DFT results

CaBiN (Cmcm) by r2SCAN+rVV10 → net magnetic moment 0.00 μB per formula unit
potassium tetrachloromanganate(II) (I212121, No. 24) by r2SCAN+U → net magnetic moment 0.00 μB per formula unit
Pt4Pd7Rh (P-3m1, No. 164) by DFT (r2SCAN) → net magnetic moment 4.60 μB per formula unit
Li2CoCl4 (Cmmm) by DFT (r2SCAN) → net magnetic moment 0.00 μB per formula unit
Pb3Mn2Se2Te3 (R3m, No. 160) by DFT (LDA) (remark: not the ground state) → net magnetic moment 9.99 μB per formula unit
zinc orthovanadate (Cmce, No. 64) by r2SCAN+rVV10 → net magnetic moment 0.00 μB per formula unit
CrLi4O5 (P-1, No. 2) by DFT (r2SCAN) → net magnetic moment 0.00 μB per formula unit
SCl2F7As (P21, No. 4) by r2SCAN+D4 → net magnetic moment 0.00 μB per formula unit
Ga4Au (Ccce, No. 68) by DFT (r2SCAN) → net magnetic moment 0.00 μB per formula unit
Li15Al2N2 (P3m1) by DFT (r2SCAN) → net magnetic moment 0.00 μB per formula unit
ScYI4 (P2/m, No. 10) by r2SCAN+rVV10 → net magnetic moment 0.00 μB per formula unit
TlAuS2O8 (C2/m, No. 12) by r2SCAN+rVV10 → net magnetic moment 0.00 μB per formula unit
ZnBeTe2 (Pna21) by DFT (r2SCAN) → net magnetic moment 0.00 μB per formula unit
ZrPH (P-6m2) by r2SCAN+rVV10 → net magnetic moment 0.00 μB per formula unit
N2S3O2 (C2/c, No. 15) by r2SCAN+D4 → net magnetic moment 0.00 μB per formula unit
D03-ordered triiron aluminide by DFT (r2SCAN) → net magnetic moment 7.43 μB per formula unit
TiFeCo2 (Fm-3m) by DFT (r2SCAN) → net magnetic moment 5.7 μB per formula unit
AuCuGe (F-43m, No. 216) by DFT (r2SCAN) → net magnetic moment 0.00 μB per formula unit
Hf5Pt2In4 (Pnma) by DFT (r2SCAN) → net magnetic moment 0.00 μB per formula unit
cadmium metagermanate (C2/c, No. 15) by hybrid DFT (HSE06) → net magnetic moment 0.00 μB per formula unit
VHfS4 (C2/m, No. 12) by TM → net magnetic moment 1.00 μB per formula unit
GaSiTe (R-3m) by hybrid DFT (HSE06) → net magnetic moment 0.00 μB per formula unit
cubic europium titanate by DFT-PBE → net magnetic moment 0.00 μB per formula unit
BiAgCaTe3 (R3m, No. 160) by r2SCAN+rVV10 → net magnetic moment 0.00 μB per formula unit
NpRbCs2F8 (I-4m2, No. 119) by DFT (r2SCAN) → net magnetic moment 2.00 μB per formula unit
Ni3Mg (I4/mmm, No. 139) by DFT (r2SCAN) → net magnetic moment 1.53 μB per formula unit
MnCu2F8 (I-42m, No. 121) by r2SCAN+U → net magnetic moment 0.00 μB per formula unit
CoCaN (P42/mmc, No. 131) by DFT-PBE → net magnetic moment 0.00 μB per formula unit
manganese hexafluorotitanate (P-1, No. 2) by DFT-PBEsol → net magnetic moment 0.00 μB per formula unit
SnCe3 (Pm-3m, No. 221) by DFT (LDA) → net magnetic moment 1.26 μB per formula unit
ZnCd3S4 (P-43m, No. 215) by DFT (r2SCAN) → net magnetic moment 0.00 μB per formula unit
CsCl-type calcium telluride by r2SCAN+rVV10 → net magnetic moment 0.00 μB per formula unit